Computed values

| Crystal | Symmetry | Functional | Remark | Result |
|---|---|---|---|---|
| monoclinic Zr8N2O | C2/m | r²SCAN+rVV10 | - | cell volume (Z = 2) 382.9 Å³; volume per atom 17.41 Å³ |
| Rb2SiSeS2 | C2/m | r²SCAN+rVV10 | - | cell volume (Z = 4) 723.8 Å³ |
| hexagonal SrAuBi | P63mc | SevenNet-0 (machine-learned potential) | doubtful | cell volume (Z = 2) 186.2 Å³; volume per atom 31.03 Å³ |
| tetragonal Sr2Sc2Ta3Fe2Co2Sb5S2 | I-4m2 | r2SCAN | - | cell volume 740.5 Å³; number of formula units Z 2 |